Computed values

With DFT-r2SCAN, we obtain for the Sc-Ir-Zn-Ga compound ScIr<sub>4</sub>ZnGa<sub>2</sub> [P4/mmm, No. 123] a B<sub>0</sub> of 227 GPa. With DFT-r2SCAN, we obtain for the Y-Ru-Rh compound Y<sub>3</sub>RuRh [P2<sub>1</sub>/c, No. 14] a plasma frequency of 2.10 eV, a root mean square (RMS) electron velocity on the Fermi surface of 2.54 ×10⁵ m/s, a ρ·λ of 30.6 ×10⁻¹⁶ Ω m², a smallest intraband plasma frequency of 1.65 eV, a largest principal value of ω<sub>p</sub> of 2.56 eV and a resistivity scaling figure of merit ρλ for the best axis of 21.8 ×10⁻¹⁶ Ω m². With r²SCAN+rVV10, we obtain for La<sub>5</sub>AgTe<sub>4</sub> (lanthanum silver telluride) [Immm, No. 71] a D<sub>calc</sub> of 6.56 g/cm^3, a decomposition energy (negative if stable) of 31 meV atom⁻¹, an E<sub>coh</sub> per atom of 4.92 eV/atom and a total DOS at the Fermi energy of 0.64 per eV per atom. Calculations on Li2Ti2VN5 [P21/c] with DFT-r2SCAN yield a D<sub>calc</sub> of 3.54 g/cm^3, a decomposition energy (negative if stable) of 16 meV atom⁻¹ and an E<sub>coh</sub> per atom of 5.47 eV/atom. Calculations on fcc Rh(111) deposited on rhombohedral RbDyS<sub>2</sub>(0001) with r²SCAN+rVV10 yield a shortest film–substrate distance of 3.28 Å and a dipole-induced potential shift at the interface of 3.35 eV. Calculations on ClCu<sub>6</sub>InO<sub>8</sub> [Fm-3m, No. 225] with DFT-r2SCAN yield an electron occupation of the 3p subshell per chlorine atom of 5.7, an occupied Cl 3p band center relative to the Fermi level of -2.50 eV, an electron occupation of the 2p subshell per oxygen atom of 5.0 and an occupied O 2p band center relative to the Fermi level of -4.32 eV. As measured, unstrained V5Ge3 (D8_8 type, P63/mcm) has a = 7.273, c = 4.958 Å (hot-pressed specimen with 40 at-% Ge, X-ray diffraction). With DFT-r2SCAN, we obtain for V<sub>5</sub>Ge<sub>3</sub> (vanadium germanide) [P6<sub>3</sub>/mcm, No. 193] ((0001) biaxial strain, ε = +1.5%) (remark: doubtful) a cell length a of 7.372 Å, a lattice constant c of 4.929 Å, a D<sub>calc</sub> of 6.766 g/cm^3, an average distance from each atom to its closest neighbor of 2.501 Å, a shortest Ge–neighbor distance in the first coordination shell of 2.513 Å and a first-shell Ge bond distance (max.) of 2.969 Å. With r²SCAN+rVV10, we obtain for the Y-Au-Bi compound Y<sub>6</sub>AuBi<sub>2</sub> [P-62m, No. 189] a relative change in magnetic moment per unit volumetric strain, (dM/M)/(dV/V) of 0.52.